Calculated properties

At the r2SCAN level, La2NiAuZn [#11] shows a La 5d partial density of states at the Fermi level per eV per La atom of 1.24, a La 4f partial density of states at the Fermi level per eV per La atom of 0.14, a Ni 3d partial density of states at the Fermi level per eV per Ni atom of 0.34, an Au 5d partial density of states at the Fermi level per eV per Au atom of 0.076 and a Zn 3d partial density of states at the Fermi level per eV per Zn atom of 0.008. According to r2SCAN, Cu3Zn2Al8 [Cmmm] has a volume-normalized absorption cross section of a small nanosphere in water (400–700 nm) of 7.3 μm²/μm³ and a volume-normalized absorption cross section of a small nanosphere in water (700–1350 nm) of 4.4 μm²/μm³. At the r2SCAN level, PtGe2 [#58] shows a superconducting Tc (mu* = 0.10) of 1.0 K and a superconducting Tc (mu* = 0.16) of 0.23 K. At the r2SCAN level, Y5SeS4 [C2/m] shows a stiffness matrix element C11 of 134 GPa, a stiffness matrix element C12 of 90.1 GPa, a stiffness matrix element C13 of 61.7 GPa, a stiffness matrix element C22 of 154 GPa, a stiffness matrix element C23 of 40.8 GPa and a stiffness matrix element C33 of 184 GPa. At the GFN1-xTB (tight binding) level, ordered Si0.5Ge0.5 [#156] (at a pressure of 6 GPa) shows a lowest Γ-point phonon frequency excluding acoustic modes (imaginary reported as negative) of 45.53 cm^-1. According to r2SCAN, Li3Mn2NpS6 [C2/m] has a total DOS at the Fermi energy calculated with SOC of 0.47 per eV per atom. According to r²SCAN+rVV10, LuBi2O4Br [#123] has a modulus of rigidity of 47 GPa and an elastic modulus (E) of 118 GPa. At the r²SCAN+rVV10 level, Li (110) grown on cubic TaN (100), fit 2 shows an ideal work of separation of 1.72 J m-2, a minimum atom–atom distance between film and substrate of 1.92 angstrom and a contact potential difference Φ(film) − Φ(substrate) of 0.146 eV.